Within HSE06, RaMg2Sb2 (P-3m1, #164) is found to have a calculated band gap of 1.42 eV.
In2S2Te (R3m, #160) was studied in vdW-DF2, where its calculated band gap equals 0.00 eV.
GdCuO2 (R-3m) was studied in HLE16, where its calculated band gap equals 1.05 eV.
CsHgCo2Br8 (R-3, #148) was studied in r2SCAN+U+rVV10, where its calculated band gap equals 0.00 eV.
LiYbS2 (R-3m, #166) was studied in HSE06, where its calculated band gap equals 2.23 eV.
Within TASK, In6BAs7 (R3m) is found to have a calculated band gap of 0.00 eV.
ZnSn4Se5 (R-3m, #166) was studied in HSE06, where its calculated band gap equals 0.00 eV.
Within HSE06, YbWN3 (C2/c) is found to have a calculated band gap of 2.84 eV.
Within PBEsol+DMFT, Y2CoNi3Si4 (P-4m2, #115) (+1.5% equibiaxial strain in (100)) is found to have a calculated band gap of 0.00 eV.
Within HSE06, NbTeSe (R3m, #160) is found to have a calculated band gap of 0.00 eV.
Within HSE06, fluorite ThO2 is found to have a calculated band gap of 6.12 eV. As measured, it has a band gap of 5.75 eV.
Within HSE06, CaPd2AsP (I4mm, #107) is found to have a calculated band gap of 0.00 eV.